First-principles data

| formula | space group | method | result |
|---|---|---|---|
| orthorhombic Hf3PtN | Cmcm, #63 | DFT (r2SCAN) | EFG tensor eigenvalue Vzz for N 0.57 ×10²¹ V/m²; N quadrupolar asymmetry parameter ηQ 0.78; N quadrupolar coupling constant CQ (absolute value) 0.284 MHz; maximum nitrogen nuclear quadrupole resonance (NQR) frequency 0.268 MHz |
| K3NaFe2O8 | P-3m1 | r2SCAN+U | EFG tensor eigenvalue Vzz for Na -0.36 ×10²¹ V/m²; Na quadrupolar asymmetry parameter ηQ 0.01; Na quadrupolar coupling constant CQ (absolute value) 0.913 MHz; maximum sodium nuclear quadrupole resonance (NQR) frequency 0.456 MHz; EFG tensor eigenvalue Vzz for Fe 0.76 ×10²¹ V/m²; Fe quadrupolar asymmetry parameter ηQ 0.03 |
| tetragonal ordered Sr3Mg0.5Zn0.5 | I4/mmm, #139 | DFT (r2SCAN) | EFG tensor eigenvalue Vzz for Mg 0.04 ×10²¹ V/m²; EFG tensor eigenvalue Vzz for Zn 1.35 ×10²¹ V/m²; Zn quadrupolar asymmetry parameter ηQ 0.00; Zn quadrupolar coupling constant CQ (absolute value) 3.98 MHz; maximum zinc nuclear quadrupole resonance (NQR) frequency 1.20 MHz |
| monoclinic NiSe2Br | C2/m, #12 | r2SCAN+rVV10 | EFG tensor eigenvalue Vzz for Ni -0.86 ×10²¹ V/m²; Ni quadrupolar asymmetry parameter ηQ 0.24; Ni quadrupolar coupling constant CQ (absolute value) 3.36 MHz; maximum nickel nuclear quadrupole resonance (NQR) frequency 1.69 MHz; EFG tensor eigenvalue Vzz for Br 40.8 ×10²¹ V/m²; Br quadrupolar asymmetry parameter ηQ 0.34 |
| orthorhombic CaSn3Te4 | Cmmm, #65 | r2SCAN+rVV10 | EFG tensor eigenvalue Vzz for Ca -0.055 ×10²¹ V/m²; Ca quadrupolar asymmetry parameter ηQ 0.12; Ca quadrupolar coupling constant CQ (absolute value) 0.054 MHz; maximum calcium nuclear quadrupole resonance (NQR) frequency 0.012 MHz |
| rhombohedral Ba2Pt6SiAs | R-3m, #166 | DFT (r2SCAN) | EFG tensor eigenvalue Vzz for As -1.45 ×10²¹ V/m²; As quadrupolar asymmetry parameter ηQ 0.00; As quadrupolar coupling constant CQ (absolute value) 10.9 MHz; maximum arsenic nuclear quadrupole resonance (NQR) frequency 5.45 MHz |
| rhombohedral Na2TiCl6 | R-3, #148 | r2SCAN+rVV10 | EFG tensor eigenvalue Vzz for Na 0.29 ×10²¹ V/m²; Na quadrupolar asymmetry parameter ηQ 0.00; Na quadrupolar coupling constant CQ (absolute value) 0.734 MHz; maximum sodium nuclear quadrupole resonance (NQR) frequency 0.367 MHz; EFG tensor eigenvalue Vzz for Ti 0.079 ×10²¹ V/m²; Ti quadrupolar asymmetry parameter ηQ 0.00 |
| monoclinic Pd8BiTe2 | C2/m, #12 | DFT (r2SCAN) | EFG tensor eigenvalue Vzz for Bi 13.2 ×10²¹ V/m²; Bi quadrupolar asymmetry parameter ηQ 0.53; Bi quadrupolar coupling constant CQ (absolute value) 135 MHz; maximum bismuth nuclear quadrupole resonance (NQR) frequency 21.9 MHz; EFG tensor eigenvalue Vzz for Te -6.55 ×10²¹ V/m²; Te quadrupolar asymmetry parameter ηQ 0.05 |
| tetragonal SrNiIrP2 | I-4m2, #119 | DFT (r2SCAN) | EFG tensor eigenvalue Vzz for Sr -2.08 ×10²¹ V/m²; Sr quadrupolar asymmetry parameter ηQ 0.00; Sr quadrupolar coupling constant CQ (absolute value) 15.3 MHz; maximum strontium nuclear quadrupole resonance (NQR) frequency 2.55 MHz; EFG tensor eigenvalue Vzz for Ni 3.81 ×10²¹ V/m²; Ni quadrupolar asymmetry parameter ηQ 0.00 |
| monoclinic Mg7Ni2Cu2 | C2/m, #12 | DFT (r2SCAN) | EFG tensor eigenvalue Vzz for Ni 0.78 ×10²¹ V/m²; Ni quadrupolar asymmetry parameter ηQ 0.03; Ni quadrupolar coupling constant CQ (absolute value) 3.05 MHz; maximum nickel nuclear quadrupole resonance (NQR) frequency 1.52 MHz; EFG tensor eigenvalue Vzz for Cu -2.23 ×10²¹ V/m²; Cu quadrupolar asymmetry parameter ηQ 0.68 |
| trigonal GdMnSbO6 | P312, #149 | r2SCAN+U | EFG tensor eigenvalue Vzz for Gd -9.35 ×10²¹ V/m²; Gd quadrupolar asymmetry parameter ηQ 0.01; Gd quadrupolar coupling constant CQ (absolute value) 287 MHz; maximum gadolinium nuclear quadrupole resonance (NQR) frequency 144 MHz; EFG tensor eigenvalue Vzz for Mn 0.35 ×10²¹ V/m²; Mn quadrupolar asymmetry parameter ηQ 0.09 |
| tetragonal Nb2Au3 | I4/mmm, #139 | DFT (r2SCAN) | EFG tensor eigenvalue Vzz for Nb 5.03 ×10²¹ V/m²; Nb quadrupolar asymmetry parameter ηQ 0.00; Nb quadrupolar coupling constant CQ (absolute value) 38.9 MHz; maximum niobium nuclear quadrupole resonance (NQR) frequency 6.48 MHz |
| tetragonal Ba2Sc2Ge2O | I4/mmm, #139 | r2SCAN+rVV10 | EFG tensor eigenvalue Vzz for Ba 4.03 ×10²¹ V/m²; Ba quadrupolar asymmetry parameter ηQ 0.00; Ba quadrupolar coupling constant CQ (absolute value) 23.0 MHz; maximum barium nuclear quadrupole resonance (NQR) frequency 11.5 MHz; EFG tensor eigenvalue Vzz for Sc -1.51 ×10²¹ V/m²; Sc quadrupolar asymmetry parameter ηQ 0.70 |
| tetragonal Y3RuRh2 | P4/mmm, #123 | DFT (r2SCAN) | EFG tensor eigenvalue Vzz for Ru 2.48 ×10²¹ V/m²; Ru quadrupolar asymmetry parameter ηQ 0.00; Ru quadrupolar coupling constant CQ (absolute value) 27.6 MHz; maximum ruthenium nuclear quadrupole resonance (NQR) frequency 8.29 MHz; EFG tensor eigenvalue Vzz for Rh -1.35 ×10²¹ V/m²; Rh quadrupolar asymmetry parameter ηQ 0.00 |
| CsLa3CCl6 | C2/m | r2SCAN+rVV10 | EFG tensor eigenvalue Vzz for Cs -1.91 ×10²¹ V/m²; Cs quadrupolar asymmetry parameter ηQ 0.50; Cs quadrupolar coupling constant CQ (absolute value) 0.158 MHz; maximum cesium nuclear quadrupole resonance (NQR) frequency 0.033 MHz; EFG tensor eigenvalue Vzz for C -1.78 ×10²¹ V/m²; C quadrupolar asymmetry parameter ηQ 0.16 |
| monoclinic Sr2Co2CP2 | C2/m, #12 | DFT (r2SCAN) | EFG tensor eigenvalue Vzz for Sr 2.52 ×10²¹ V/m²; Sr quadrupolar asymmetry parameter ηQ 0.83; Sr quadrupolar coupling constant CQ (absolute value) 18.6 MHz; maximum strontium nuclear quadrupole resonance (NQR) frequency 2.92 MHz; EFG tensor eigenvalue Vzz for Co 3.40 ×10²¹ V/m²; Co quadrupolar asymmetry parameter ηQ 0.16 |